Computed values

r2SCAN+rVV10 gives orthorhombic Cu2SnTe3(101) on a trigonal Ge2As2Te5(0001) substrate a shortest distance across of 2.75 Å and an interface dipole of -0.334 eV.